| compound | symmetry | theory | result |
|---|---|---|---|
| AlAs | - | PBE | volume of the conventional unit cell (8 atoms) 188.7 Å³ |
| KCu$_{2}$BN$_{2}$ | I4/mmm | RPBE | volume of the conventional unit cell (12 atoms) 156.3 Å³ |